We ran r2SCAN+rVV10 on Rb2ThBr6 [P2_1/c] and found that its unit cell volume is 669.8 Å³ and its number of formula units Z is 2.
We ran DFT-r2SCAN on 2H-niobium disulfide and found that its unit cell volume (Z = 2) is 123.1 Å³ and its volume per atom is 20.52 Å³.
We ran HSE06+D3 on C8H8ClNO6 [P-1] and found that its unit cell volume is 483.5 Å³ and its number of atoms in the cell is 48.
We ran rVV10 on TiSeTe [P-3m1] and found that its unit cell volume is 150.3 Å³ and its number of formula units Z is 2.
When Ag5Sn [C2] is calculated with MACE-MPA-0 (machine-learned potential), the unit cell volume is 227.5 Å³ and the number of atoms in the cell is 12.
When silver tetracyanoborate (AgBC4N4) [P-43m] is calculated with DFT-r2SCAN, the unit cell volume (10 atoms) is 188.8 Å³ and the volume per atom is 18.88 Å³.
When MgSnCSe [R3m] is calculated with DFT-PBEsol, the unit cell volume (hexagonal axes) is 259.1 Å³ and the number of atoms in the cell is 12.
When ZrRuNiSi2 [I-4m2] is calculated with DFT-PBE, the unit cell volume (10 atoms) is 147.0 Å³.